Formula & Symmetry & System & Functional & Remark & Result \\
\hline
AgBi5S8 & F-43m & - & r2SCAN+rVV10 and r2SCAN & signs depend on the cell's orientation & piezoelectric strain coefficient (d14) 9.9 pC/N \\
Bi₅Ti₂O₁₂ & C2/m & - & r2SCAN+rVV10 & - & volume 14 Å³ per atom \\
ordered Mg₀.₅Cd₀.₅O & Cm & calculated at 300 K & r²SCAN & - & cubic forces at classical thermal displacements percent of harmonic 21; four phonon percent of heat carrying phonons scattering 9; tunnelling percent of conductivity 1 \\
NaBC & P-6m2 & - & r²SCAN & - & hole mass (in the ab plane) 0.29 m_e; hole mass (along c) 0.96 m_e \\
rock-salt niobium carbide & - & - & r²SCAN & - & interband ε2 (3 eV) 8.7; interband ε2 (5 eV) 13 \\
LaSrI₄ & C2/c & - & r2SCAN+rVV10 & - & states at the Fermi level 0.003 per eV per atom \\
Ce6BO6N3 & P21 & - & r²SCAN & - & magnetisation 0.18 T; spin polarisation at Fermi level 81 % \\
In₄RhCoSr₂ & Amm2 & - & r2SCAN + SOC & - & orbital moments (spins along b, Co) 0.098 μB; orbital moments (spins along b, Rh) 0.004 μB; orbital moments (spins along a, Co) 0.095 μB; orbital moments (spins along a, Rh) 0.003 μB \\